* Li2MgCl4 [Cmmm]: DFT-HSE06 (remark: doubtful) harmonic mean of the directional hole effective masses 1.605 m_e
* InGa6P3As4 [R3m]: DFT-PBEsol harmonic mean of the directional hole effective masses 0.127 m_e
* CaLu2O4 [Cmcm]: DFT-PBEsol (remark: doubtful) harmonic mean of the directional hole effective masses 1.306 m_e
* ScCu3In2O6 [P-3m1]: DFT-PBEsol (remark: doubtful) harmonic mean of the directional hole effective masses 4.236 m_e
* Hf4Se7S [Cm]: r2SCAN+rVV10 harmonic mean of the directional hole effective masses 0.287 m_e
* CdZn3Se3Te [R3m]: DFT-r2SCAN harmonic mean of the directional hole effective masses 0.278 m_e
* Na3InCl6 [R3]: PBEsol+SOC (remark: doubtful) harmonic mean of the directional hole effective masses 3.396 m_e
* Au2HgSiS3Se [Cm]: TM harmonic mean of the directional hole effective masses 0.436 m_e